SevenNet-l3i5+D3(BJ) (machine-learned potential) run on InN finished: volume of the unit cell (4 atoms) = 63.15 Å³
r2SCAN run on Nb3Rh (Fm-3m, No. 225) finished: unit cell volume = 267.4 Å³, number of atoms in the cell = 16, volume per atom = 16.71 Å³